Calculated properties

Task: estimate the HSE06+D3(BJ) result for trigonal TaPt2SSe5 in P3m1 (-0.8% (0001) biaxial strain).
Answer: near-Fermi-level density of states (DOS, window half-width ≈ 0.2 eV) 0.210 states/eV per atom, elastic strain energy 1.485 meV atom⁻¹ and mean biaxial stress (tension positive) -1.555 GPa

Task: estimate the DFT-r2SCAN result for cubic Ga8As7N(111) in F-43m (top layer a half layer of Ga, then As3N).
Answer: E_vac − EF 5.7 eV

Task: estimate the DFT-r2SCAN result for tetragonal MgCdSn2As4 in I-4.
Answer: crystal density 5.00 g/cm³, formation energy with respect to competing phases 0 meV atom⁻¹ and cohesive energy per atom 2.91 eV/atom

Q: What does r²SCAN with HSE06 band edges give for the Li_Sr defect in beta-strontium carbodiimide (remark: further charges may be stable)?
A: The full width at half maximum of the emission band at 300 K for electron capture at charge 0 is 0.56 eV.

Q: What does MN15-L give for δ′-Ti2N in I41/amd (-1% biaxial strain in the (001) plane)?
A: The near-Fermi-level density of states (DOS, window half-width ≈ 0.2 eV) is 0.352 states/eV per atom.

Q: What does DFT-r2SCAN give for hexagonal Li10N3Br in P-6m2?
A: The Kurtz–Perry effective second-harmonic generation coefficient dKP is 0.52 pm/V, the max. d_SHG (all polarizations parallel) is 0.76 pm/V and the Miller coefficient is 0.012 pm/V.

Q: What does Boltzmann equation in r²SCAN give for GaAl4Sb5 in Imm2?
A: The fraction of the phonon thermal conductivity carried by interband tunneling at 300 K (r2SCAN BTE) is 0.44 %, the max-to-min anisotropy ratio of the phonon thermal conductivity at 300 K from r²SCAN BTE calculations is 1.31, the smallest eigenvalue of the κL tensor at 300 K (r2SCAN-BTE) is 33.20 W m⁻¹ K⁻¹, the mean fractional phonon linewidth at T = 300 K from r²SCAN Boltzmann transport calculations is 0.30 % and the directionally averaged lattice contribution to the thermal conductivity at 300 K (DFT, r2SCAN) is 38.0 W m⁻¹ K⁻¹.

Task: estimate the r²SCAN+rVV10, by a search for non-collinear orders result for hexagonal Lu2MnO3(CN2) in P-6m2.
Answer: net moment μ_net with unconstrained spin directions 0.00 μB per formula unit

Task: estimate the r²SCAN+rVV10 result for Cs2Cu2HfTe4 in C222.
Answer: electron DOS effective mass 0.56 m_e, effective conduction band density of states (300 K) 1e+19 per cm³, CB1–CB2 separation 0.50 eV, effective mass of holes 1.1 m_e, hole DOS effective mass 1.2 m_e and valence-band effective DOS at 300 K 3.1e+19 per cm³

Task: estimate the HSE06 + spin-orbit coupling result for GaSb/In0.25Ga0.75As0.375Sb0.625 grown on GaSb(110).
Answer: band offset CBM(In0.25Ga0.75As0.375Sb0.625) − CBM(GaSb) -0.490 eV, band offset VBM(GaSb) − VBM(In0.25Ga0.75As0.375Sb0.625) 0.130 eV, calculated energy gap of GaSb 0.593 eV and calculated energy gap of In0.25Ga0.75As0.375Sb0.625 0.233 eV

Task: estimate the r²SCAN+rVV10 result for an AgAlSe2(101)/Bi2O2Te(103) stack.
Answer: work per unit area to separate the interface into two free surfaces 0.867 J m⁻², shortest distance across the interface 1.76 Å and interface dipole potential step ΔV 1.51 eV

Task: estimate the r²SCAN+rVV10 result for non-crystalline Zr–Ba–Ti–O (23.1 at.% Zr, 6.8 at.% Ba, 5.7 at.% Ti and 64.4 at.% O) (remark: a learned potential made the glass).
Answer: Cahill–Pohl κ_min at 300 K 0.92 W m⁻¹ K⁻¹, high-T Cahill-Watson-Pohl minimum thermal conductivity 1.0 W m⁻¹ K⁻¹, longitudinal speed of sound 5.24 km/s and shear sound velocity 2.75 km/s

Q: What does DFT-PBEsol give for Zr4N2SbS in P-6m2?
A: The frequency of the lowest Γ-point optical mode (negative values denote imaginary frequencies) is 98.06 cm^-1, the phonon-limited in-plane resistivity ρab at 300 K is 22.06 uOhm cm, the electron-phonon interaction constant lambda is 0.368 and the mean free path of electrons at 300 K is 7.765 nm.

Q: What does vdW-DF-C09 give for orthorhombic LuSeCl in Pmmn (remark: doubtful)?
A: The hole effective mass mh* harmonically averaged over directions is 0.570 m_e.

Task: estimate the DFT-r2SCAN result for orthorhombic Ru5PtAl6 in Immm.
Answer: average QTAIM atomic volume of Ru 21.6 Å^3, average QTAIM atomic volume of Pt 23.1 Å^3 and average QTAIM atomic volume of Al 4.8 Å^3

Q: What does DFT-HSE06 give for the N_B defect in orthorhombic Sr2BN2F in Pnma (remark: further charges may be stable)?
A: The ε(2+/0) − Ev is 1.31 eV, the Ec − ε(2+/0) is 2.43 eV, the ε(0/−) − Ev is 3.26 eV and the Ec − ε(0/−) is 0.48 eV.